Simulation summary

(H$_{3}$O)SO$_{3}$F (Pnma) by r²SCAN+rVV10 => volume 9.8 Å³/atom
YbIrF$_{6}$ (Fm$\bar{3}$m) by r2SCAN => nearest neighbours (Ir–F) 1.99 Å, nearest neighbours (Yb–F) 2.15 Å